{"formula": "YU2O7", "sg": "R-3m", "xc": "DFT (r2SCAN)", "unit cell volume (hexagonal axes) [Å³]": 385.5, "number of formula units Z": 3}
{"formula": "tin sesquioxide (Sn2O3)", "sg": "No. 12", "xc": "r²SCAN+rVV10", "unit-cell volume [Å³]": 313.0, "number of atoms in the cell": 20}
{"formula": "ScAlInGaO6", "sg": "R3", "xc": "vdW-DF", "cell volume V (hexagonal axes) [Å³]": 340.0, "number of formula units Z": 3, "volume per atom [Å³]": 11.33}
{"formula": "CuSi2P3", "sg": "No. 44", "xc": "hybrid DFT (HSE06)", "cell volume V (12 atoms) [Å³]": 215.4, "volume per atom [Å³]": 17.95}